First-principles data

r²SCAN gives Er₂Nb₃Ge₄ (space group Pnma, orthorhombic) a mean Bader charge (Er) of 1.49 e, a mean Bader charge (Nb) of 0.77 e and a mean Bader charge (Ge) of -1.32 e.